Ir₃RuY₂Si₄ (P4̄m2, #115) | DFT (r2SCAN) | number of 4d electrons per yttrium atom in filled states: 2.0 | barycentre of the filled part of the Y 4d band referenced to the Fermi energy: -2.96 eV | number of 4d electrons per ruthenium atom in filled states: 7.6 | barycentre of the filled part of the Ru 4d band referenced to the Fermi energy: -2.53 eV | number of 5d electrons per iridium atom in filled states: 8.1 | barycentre of the filled part of the Ir 5d band referenced to the Fermi energy: -3.46 eV
NbNi3 on AlGaAs2(001) | DFT (r2SCAN) | interfacial energy: 0.91 J/m²
Ca₂MgC₃O₉ (P31c, #159) | DFT (r2SCAN) | vibrational contribution to the free energy at 50 K: 104 meV/atom | vibrational contribution to the free energy at 100 K: 103 meV/atom | vibrational contribution to the free energy at 200 K: 95 meV/atom | vibrational contribution to the free energy at 298 K: 81 meV/atom | vibrational contribution to the free energy at 600 K: 8 meV/atom | vibrational contribution to the free energy at 1000 K: -138 meV/atom
MoZr₅ (P4/mmm, #123) | DFT (r2SCAN) | optical dielectric constant (real part, 633 nm): -3.9 | imaginary dielectric function ε_2(633 nm): 16
AlZn₂AgSe₄ (I4̄2m, #121) | r²SCAN with spin–orbit coupling | intrinsic thermopower at 900 K: -739 μV K⁻¹
GaZnLaSr (F4̄3m, #216) | DFT (r2SCAN) | reflectivity (450 nm): 67 % | reflectivity (550 nm): 67 % | reflectivity (633 nm): 63 % | reflectivity (650 nm): 61 %
W₃TiHf₂C₂ (P3m1, #156), +0.75% equibiaxial strain in (0001) | PET-OMat-S (machine-learned potential) | strain energy per atom: 1.844 meV/atom | direction-averaged in-plane stress σ_ip (positive for tension): 2.599 GPa
TlNi(CO3)2 (R-3) | r²SCAN+U | m_h (∥ ab): 5.5 m₀ | c-axis hole effective mass: 9.1 m₀
AlMnNd₃S₇ (P6₃, #173), at 300 kelvin | DFT (r2SCAN) | Λ_median of heat-carrying phonons: 53 nm | κ-weighted median phonon speed: 2.5 km s⁻¹ | median lifetime of heat-carrying phonons: 15 ps
Zn₃Cu₁₂Ge (P4/mmm, #123) | DFT (r2SCAN) | elastic tensor component C11: 186 GPa | elastic tensor component C12: 124 GPa | elastic tensor component C13: 134 GPa | elastic tensor component C33: 177 GPa | elastic tensor component C44: 83.2 GPa | elastic tensor component C66: 75.9 GPa
bixbyite dysprosium(III) oxide, Coᵢ | r²SCAN with HSE06 band edges (remark: 4f levels left out) | (4+/3+) charge transition level above the VBM: 0.13 eV | (4+/3+) charge transition level below the CBM: 5.35 eV | (3+/2+) charge transition level above the VBM: 1.22 eV | (3+/2+) charge transition level below the CBM: 4.26 eV | (2+/+) charge transition level above the VBM: 2.79 eV | (2+/+) charge transition level below the CBM: 2.70 eV
BaTaVO6 (P3) | DFT (r2SCAN) (remark: signs depend on the cell's orientation) | piezo coefficient d11: -4.0 pC/N | piezo coefficient d14: -9.5 pC/N | piezo coefficient d15: 9.1 pC/N | piezo coefficient d22: 5.0 pC/N | piezo coefficient d31: 0.6 pC/N | piezo coefficient d33: 2.9 pC/N
Sc₆Cs₄CCl₁₃ (I4₁/amd, #141) | r²SCAN+rVV10 | Fermi-level density of states: 0.27 per eV per atom
BaSrNb4O12 (P2/m), -2.4% biaxial strain in the (100) plane | DFT (LDA) | computed min. direct gap: 3.212 eV; vs experimental value: unstrained Ba0.5Sr0.5Nb2O6 (alloy, P4bm): smallest direct gap = 4.4 eV (photoelectrolysis quantum efficiency)
PbRhTeO6 (P-31c) | DFT (r2SCAN) | ΔE to next VB (same spin): 0.09 eV
BiSnMgLa (Pmmm, #47) | r²SCAN+rVV10 | reflectivity (450 nm): 51 % | reflectivity (550 nm): 54 % | reflectivity (633 nm): 61 % | reflectivity (650 nm): 64 %
AlZnPd₂Sr₂ (Ibam, #72) | DFT (r2SCAN) | unscreened free-electron (Drude) plasma energy: 4.16 eV | smallest principal value of unscreened ħω_p: 2.08 eV | first (lowest) plasmon energy: 10.94 eV | plasmonic quality factor −ε_1/ε_2 at 633 nm: 0.79 | total solar absorptance of an opaque surface: 32 % | luminous transmittance T_lum for a 10 nm thin film: 39 %
Ba₂PdP₂O₈ (C2/m, #12) | DFT (r2SCAN) | vibrational contribution to the free energy at 50 K: 80 meV/atom | vibrational contribution to the free energy at 100 K: 78 meV/atom | vibrational contribution to the free energy at 200 K: 67 meV/atom | vibrational contribution to the free energy at 298 K: 49 meV/atom | vibrational contribution to the free energy at 600 K: -40 meV/atom | vibrational contribution to the free energy at 1000 K: -210 meV/atom
Ba2Ag (I4/mmm) | MACE-MPA-0 (machine-learned potential) | C44: 8.54 GPa | Poisson's ratio ν_H in the Hill approximation: 0.246 | aggregate compressional wave velocity V_P: 2.420 km s⁻¹ | polycrystalline shear wave velocity: 1.404 km s⁻¹ | θ_D from elastic constants: 130.3 K
Zr₃Sc₇ (C2/m, #12) | DFT (r2SCAN) | shortest Zr–Zr distance: 3.12 Å | first-neighbor distance r(Sc–Zr): 3.15 Å | shortest Sc–Sc distance: 3.20 Å
SnSrO₂(001) surface (Pmmn, #59) | r²SCAN+rVV10 | surface formation energy: 0.22 J/m²
In₅Ag₃Ba₂ (P4̄m2, #115) | DFT (r2SCAN) | bulk modulus B: 46 GPa
SrPtF6 (Fm-3m), +3% biaxial strain in the (001) plane | DFT (PBEsol) | atomic volume: 21.1 Å^3/atom
Pd₂Sc₂Ge (C2/c, #15) | DFT (r2SCAN) | ħω_p: 2.29 eV | r.m.s. Fermi speed: 2.88 ×10⁵ m/s | product of resistivity and mean free path: 28.5 ×10⁻¹⁶ Ω m² | ω_p,min: 1.99 eV | maximum plasma frequency: 2.65 eV | best-axis ρλ: 22.1 ×10⁻¹⁶ Ω m²
Fe2Ni5Zn (I4/mmm) | DFT (r2SCAN) | net magnetic moment μ: 1.04 μB/atom
FeMnRbCl₅ (C2/c, #15) | r²SCAN+U+rVV10 | E above hull: 48 meV/atom | density ρ: 2.90 g/cm^3
Ca3SeO6 (R-3) | r²SCAN+rVV10 | atomic volume: 12.1 Å^3/atom
FeZnAl2 (P4/mmm) | DFT (r2SCAN) | interband ε_2 at 3 eV: 19 | interband ε_2 at 5 eV: 14
Pt₉MnHf₂ (P4/mmm, #123) | DFT (r2SCAN) | mean Bader charge on hafnium atoms: 2.00 e | mean Bader charge on manganese atoms: 1.11 e | mean Bader charge on platinum atoms: -0.57 e
AlBN2 (R3m), at 6 GPa | DFT (PBEsol) | lowest zone-center optical phonon frequency (negative if imaginary): 301.0 1/cm | direction-averaged optical dielectric constant: 4.802 | mean long-wavelength refractive index: 2.191 | optical birefringence (extraordinary minus ordinary): -0.007
Ga₂AuNb₃ (Cmmm, #65) | DFT (r2SCAN) | interband ε_2 at 0.5 eV: 52 | interband ε_2 at 0.75 eV: 40 | interband ε_2 at 1 eV: 30 | interband ε_2 at 1.25 eV: 24 | interband ε_2 at 1.5 eV: 23 | interband ε_2 at 2 eV: 20
IrBiCl₆ (C2, #5) | r²SCAN+rVV10 | CB effective mass m_n* within the layers: 2.6 m₀ | density-of-states mass of conduction electrons: 2.1 m₀ | effective conduction band density of states (300 K): 7.6e+19 per cm³ | splitting between the lowest and second-lowest conduction bands: 0.31 eV | m_h*: 3.0 m₀ | hole effective mass parallel to the layers: 3.6 m₀